| Crystal | Space group | Functional | Result |
|---|---|---|---|
| Na2Pb2S3 | C2/m | GAM | volume of the unit cell 428.8 Å³; number of atoms in the cell 14 |
| AlNi | Amm2 | hybrid DFT (HSE06) | cell volume 163.8 Å³; number of atoms in the cell 12 |
| CuIrLa | Imma | MACE-MPA-0 (machine-learned potential) | conventional cell volume (12 atoms) 224.5 Å³ |
| Ag2O5SbSc | P3 | r2SCAN+rVV10 | unit-cell volume (Z = 6) 718.7 Å³; volume per atom 13.31 Å³ |
| Ba2HfO6Ta | P4/mmm | MACE-MPA-0 (machine-learned potential) | unit cell volume (10 atoms) 145.3 Å³ |
| AsIn5Sb4 | I-4 | DFT (PBEsol) | conventional cell volume 664.9 Å³; number of atoms in the cell 20 |
| InO6Sb2Sc | R3 | DFT (PBEsol) | volume of the unit cell (hexagonal axes, Z = 3) 442.3 Å³ |
| Ta2MoAsP2 | Amm2 | DFT (r2SCAN) | cell volume (Z = 2) 190.5 Å³; volume per atom 15.87 Å³ |
| Ba2MgB2N4 | I-42d | DFT (PBEsol) | conventional cell volume 603.0 Å³; number of formula units Z 4 |
| As3B4GaP2 | R3m | DFT (r2SCAN) | unit cell volume (hexagonal axes, Z = 3) 432.2 Å³ |
| C8Ti7W | P63/mmc | DFT (r2SCAN) | cell volume (32 atoms) 323.8 Å³ |
| MgSe2Zn | R-3m | SCAN+rVV10 | volume of the conventional unit cell (hexagonal axes) 232.7 Å³; number of formula units Z 3 |